First-principles data

At the r²SCAN level, a disordered solid solution of Zn$_{0.375}$Mg$_{0.625}$Al$_{2}$O$_{4}$ (Fd$\bar{3}$m) shows a mean nearest neighbour distances (Zn–O) of 1.95 Å and a mean nearest neighbour distances (Mg–O) of 1.94 Å.

At the r2SCAN+rVV10 level, a random alloy of CdSe0.1Te0.9 (P63mc) shows a mean nearest neighbour distances (Cd–Se) of 2.67 Å and a mean nearest neighbour distances (Cd–Te) of 2.82 Å.

At the r²SCAN level, a disordered solid solution of W$_{0.476}$Mo$_{0.524}$Si$_{2}$ (I4/mmm) shows a mean nearest neighbour distances (W–Si) of 2.61 Å and a mean nearest neighbour distances (Mo–Si) of 2.61 Å.

According to r²SCAN, a random alloy of Zr0.925Ge0.075O2 (P21/c) has a mean nearest neighbour distances (Zr–O) of 2.17 Å and a mean nearest neighbour distances (Ge–O) of 2.11 Å.

According to r²SCAN, a disordered solid solution of Cu$_{2}$Zn$_{0.5}$Fe$_{0.5}$GeSe$_{4}$ (I$\bar{4}$2m) has a mean nearest neighbour distances (Zn–Se) of 2.47 Å and a mean nearest neighbour distances (Fe–Se) of 2.44 Å.

According to r²SCAN, a disordered solid solution of InGaO$_{3}$ (R$\bar{3}$c) has a mean nearest neighbour distances (In–O) of 2.17 Å and a mean nearest neighbour distances (Ga–O) of 2.04 Å.

According to r²SCAN, a disordered solid solution of Ti$_{2}$InN$_{0.25}$C$_{0.75}$ (P6$_{3}$/mmc) has a mean nearest neighbour distances (Ti–N) of 2.10 Å and a mean nearest neighbour distances (Ti–C) of 2.12 Å.

According to r²SCAN, a disordered solid solution of Mg$_{0.75}$Ni$_{0.25}$S (Fm$\bar{3}$m) has a mean nearest neighbour distances (Mg–S) of 2.58 Å and a mean nearest neighbour distances (Ni–S) of 2.50 Å.

At the r²SCAN level, a random alloy of ScPt0.238Ni0.762Sn (P-62m) shows a mean nearest neighbour distances (Sc–Pt) of 2.87 Å, a mean nearest neighbour distances (Sc–Ni) of 2.86 Å, a mean nearest neighbour distances (Pt–Sn) of 2.73 Å and a mean nearest neighbour distances (Ni–Sn) of 2.65 Å.

At the r²SCAN level, a random alloy of Sr0.333Ca0.667Ta2O6 (Pnma) shows a mean nearest neighbour distances (Sr–O) of 2.56 Å and a mean nearest neighbour distances (Ca–O) of 2.50 Å.

At the r2SCAN+rVV10 level, a disordered solid solution of CdS$_{0.886}$Se$_{0.114}$ (P6$_{3}$mc) shows a mean nearest neighbour distances (Cd–S) of 2.54 Å and a mean nearest neighbour distances (Cd–Se) of 2.63 Å.

At the r2SCAN+rVV10 level, a random alloy of Zr0.63Te0.37Se2 (P-3m1) shows a mean nearest neighbour distances (Zr–Se) of 2.70 Å and a mean nearest neighbour distances (Te–Se) of 2.78 Å.

At the r²SCAN level, a random alloy of Al0.733Co0.267P (F-43m) shows a mean nearest neighbour distances (Al–P) of 2.37 Å and a mean nearest neighbour distances (Co–P) of 2.17 Å.

According to r2SCAN+rVV10, a disordered solid solution of Zn$_{0.9}$Cd$_{0.1}$Te (P6$_{3}$mc) has a mean nearest neighbour distances (Zn–Te) of 2.64 Å and a mean nearest neighbour distances (Cd–Te) of 2.79 Å.

According to r²SCAN, a disordered solid solution of Sr$_{0.25}$Ba$_{0.75}$Gd$_{2}$O$_{4}$ (Pnma) has a mean nearest neighbour distances (Sr–O) of 2.75 Å and a mean nearest neighbour distances (Ba–O) of 2.82 Å.

At the r²SCAN level, a disordered solid solution of Cu$_{3}$V$_{0.5}$P$_{1.5}$O$_{8}$ (P$\bar{1}$) shows a mean nearest neighbour distances (V–O) of 1.72 Å and a mean nearest neighbour distances (P–O) of 1.55 Å.

At the r²SCAN level, a disordered solid solution of Nb$_{0.5}$Cr$_{0.5}$Si$_{2}$ (P6$_{2}$22) shows a mean nearest neighbour distances (Nb–Si) of 2.65 Å and a mean nearest neighbour distances (Cr–Si) of 2.58 Å.

At the r2SCAN+rVV10 level, a disordered solid solution of Bi$_{8}$Te$_{6.75}$Se$_{2.25}$ (R$\bar{3}$m) shows a mean nearest neighbour distances (Bi–Te) of 3.15 Å and a mean nearest neighbour distances (Bi–Se) of 3.01 Å.

At the r2SCAN+U level, a random alloy of YTi0.5Mn0.5O3 (Pnma) shows a mean nearest neighbour distances (Ti–O) of 1.99 Å and a mean nearest neighbour distances (Mn–O) of 2.15 Å.